{"compound": "monoclinic Ag1 Au5 Sn6", "space_group": "C2/m", "method": "r²SCAN", "average Ag Bader charge [e]": -0.17, "average Au Bader charge [e]": -0.75, "average Sn Bader charge [e]": 0.66}
{"compound": "cubic Hf1 Mg6 S8(100) slab", "space_group": "Fm3̄m", "system": "terminated by Mg₂HfS₄ over Mg₄S₄, from the bulk band edges", "method": "HSE06", "surface ionization energy [eV]": 6.2}
{"compound": "monoclinic zinc diazide", "space_group": "P2₁/c", "method": "r2SCAN+rVV10", "frequency-pressure slope of the highest phonon mode [cm-1/GPa]": 8.7, "Grüneisen parameter of the highest-frequency mode": 0.10, "minimum Grüneisen coefficient of vibrational modes with wavenumbers of at least 50 cm-1": -0.5, "modulus of volume elasticity [GPa]": 28}
{"compound": "ZnGaAlS2O2", "space_group": "C2", "system": "-2% biaxial strain in the (001) plane", "method": "HSE06", "minimum optical phonon frequency ω_min at the Γ point (imaginary modes negative) [cm⁻¹]": 107.1}
{"compound": "tetragonal Ba2 Eu1 O4", "space_group": "I4/mmm", "method": "r²SCAN", "bare Drude plasma energy [eV]": 1.87, "unscreened plasma energy (minimum over polarisation directions) [eV]": 0.02, "first (lowest) plasmon energy [eV]": 0.97, "width of the transparent window on the high-energy side of the plasmon [eV]": 0.00, "absorptance averaged over the solar spectrum in the opaque limit [%]": 75, "T_vis of a 10 nm film [%]": 48}
{"compound": "NiP/c-BN(001)", "method": "r²SCAN", "interfacial energy γ [J m-2]": 4.12}
{"compound": "monoclinic Co1 Fe2 Mn3", "space_group": "P2/m", "method": "PBEsol", "average DOS within approximately ±0.4 eV of the Fermi level [states/eV per atom]": 1.276, "highest spin moment of any atom [Bohr magnetons]": 1.190}
{"compound": "rhombohedral La3 Na4 Te8 Y1", "space_group": "R3̄m", "method": "r2SCAN+rVV10", "mean Bader atomic volume of sodium [Å³]": 10.3, "mean Bader atomic volume of lanthanum [Å³]": 23.4, "mean Bader atomic volume of yttrium [Å³]": 16.9, "mean Bader atomic volume of tellurium [Å³]": 50.8}
{"compound": "rhombohedral Ag2 Ca3 Pd7", "space_group": "R3̄m", "method": "r²SCAN", "electric field gradient Vzz at Ag [×10²¹ V/m²]": -11.0, "Ag quadrupolar asymmetry parameter ηQ": 0.00}
{"compound": "hexagonal B8 Ta3 V1", "space_group": "P6/mmm", "method": "r²SCAN", "interband imaginary permittivity ε″ at 0.5 eV": 115, "interband imaginary permittivity ε″ at 0.75 eV": 55, "interband imaginary permittivity ε″ at 1 eV": 38, "interband imaginary permittivity ε″ at 1.25 eV": 30, "interband imaginary permittivity ε″ at 1.5 eV": 23, "interband imaginary permittivity ε″ at 2 eV": 17}
{"compound": "CdBe4Te5", "space_group": "I-4m2", "system": "electrons", "method": "r2SCAN+SOC", "Seebeck coefficient at 300 K and a carrier concentration of 1e+18 cm⁻³ [μV/K]": -458, "Seebeck coefficient at 300 K and a carrier concentration of 1e+19 cm⁻³ [μV/K]": -266, "Seebeck coefficient at 300 K and a carrier concentration of 1e+20 cm⁻³ [μV/K]": -137, "Seebeck coefficient at 300 K and a carrier concentration of 1e+21 cm⁻³ [μV/K]": -45}
{"compound": "tetragonal Mo2 Pd1 Ru1", "space_group": "I4/mmm", "method": "r²SCAN", "electric field gradient Vzz at Mo [×10²¹ V/m²]": 1.51, "Mo quadrupolar asymmetry parameter ηQ": 0.00, "Mo quadrupolar coupling constant CQ (absolute value) [MHz]": 0.802, "maximum molybdenum nuclear quadrupole resonance (NQR) frequency [MHz]": 0.241, "electric field gradient Vzz at Ru [×10²¹ V/m²]": 0.09, "Ru quadrupolar asymmetry parameter ηQ": 0.00}